At the PBEsol level, Hf1 O4 Zr1 [P21] shows a volume of the unit cell (12 atoms) of 137.5 Å³ and a volume per atom of 11.46 Å³.